Simulation summary

At the PET-OMAD-S (machine-learned potential) level, VW2Si6 [Immm] shows a unit-cell volume of 235.8 Å³, a number of atoms in the cell of 18 and a volume per atom of 13.10 Å³.